Calculations on BaNiF6 [No. 166] (+2% uniaxial strain along [1-100]) with HSE06 yield a theoretical smallest direct gap of 3.882 eV.
With HSE06, we obtain for Ga4Al2PSb5 [No. 156] a theoretical smallest direct gap of 0.249 eV.
With PBEsol, we obtain for AgAuCaO2 [No. 15] a theoretical smallest direct gap of 1.352 eV.
Calculations on Ga3B2As5 [No. 119] (on the lattice of Al3B2As5) with HSE06 yield a theoretical smallest direct gap of 1.003 eV.